Simulation summary

Task: estimate the PW91 result for TiBi₂AlO₆ (R3, rhombohedral).
Answer: unit cell volume (hexagonal axes, 30 atoms) 361.1 Å³

Q: What does HSE give for Sc₂Te (P6₃mc, hexagonal)?
A: The unit cell volume (Z = 2) is 156.9 Å³.

Task: estimate the r²SCAN result for GdAlF₆ (Fm-3m, cubic).
Answer: unit cell volume (Z = 4) 521.0 Å³

Task: estimate the r²SCAN result for ZnIn₂SnO₆ (R3, rhombohedral).
Answer: unit cell volume (hexagonal axes, 30 atoms) 361.5 Å³